{"compound": "VWSe2Te2", "space_group": "P3m1, no. 156", "method": "r2SCAN meta-GGA", "remark": "another spin order may be lower", "magnetic moment per formula unit [μB]": 0.95}
{"compound": "Cs4Re6S13", "space_group": "C2/c", "method": "r²SCAN+rVV10", "magnetic moment per formula unit [μB]": 0.00}
{"compound": "GaAlN2", "space_group": "Pmc21, no. 26", "method": "HSE06 hybrid DFT", "magnetic moment per formula unit [μB]": 0.00}
{"compound": "La2NiSnO6", "space_group": "P4/mmm, no. 123", "method": "HSEsol", "remark": "another spin order may be lower", "magnetic moment per formula unit [μB]": 2.0}
{"compound": "ThCr2Si2-type BaCo2As2", "method": "RPBE", "remark": "other calculations of this phase find no net moment", "magnetic moment per formula unit [μB]": 1.21}
{"compound": "NbMoV2O8", "space_group": "Pmmm, no. 47", "method": "r2SCAN meta-GGA", "remark": "another spin order may be lower", "magnetic moment per formula unit [μB]": 4.23}
{"compound": "Rh3Ni4", "space_group": "I4/mmm", "method": "r2SCAN meta-GGA", "magnetic moment per formula unit [μB]": 6.12}
{"compound": "La7ThTa7SiO32", "space_group": "P1", "method": "DFT (PBEsol)", "magnetic moment per formula unit [μB]": 0.00}
{"compound": "BaSr(CN2)2", "space_group": "P4/nbm, no. 125", "method": "r2SCAN meta-GGA", "magnetic moment per formula unit [μB]": 0.00}
{"compound": "GdCo2Ni2B4", "space_group": "P42mc, no. 105", "method": "r2SCAN meta-GGA", "magnetic moment per formula unit [μB]": 0.00}
{"compound": "Fe6O7F5", "space_group": "P1", "method": "r²SCAN+U", "magnetic moment per formula unit [μB]": 1.00}
{"compound": "Rb2PbO3", "space_group": "Cmc21, no. 36", "method": "r2SCAN meta-GGA", "magnetic moment per formula unit [μB]": 0.00}
{"compound": "K3Sr5ThF17", "space_group": "Pm, no. 6", "method": "r2SCAN meta-GGA", "magnetic moment per formula unit [μB]": 0.00}
{"compound": "Mg4SbS2Br", "space_group": "I-42m, no. 121", "method": "r²SCAN+rVV10", "magnetic moment per formula unit [μB]": 0.00}
{"compound": "CeNiC2", "space_group": "Amm2, no. 38", "method": "BLYP", "remark": "in its own antiferromagnetic order", "magnetic moment per formula unit [μB]": 0.00}
{"compound": "CrNiP8", "space_group": "P-31c, no. 163", "method": "DFT (PBE)", "magnetic moment per formula unit [μB]": 0.00}